According to r2SCAN meta-GGA, Ag3HfF7 (space group Cm) has a unit-cell volume (22 atoms) of 314.4 Å³.
At the DFT (PBE) level, the rubidium barium iodide RbBaI₃ (space group Pnma, No. 62) shows a unit-cell volume (Z = 4) of 994.6 Å³.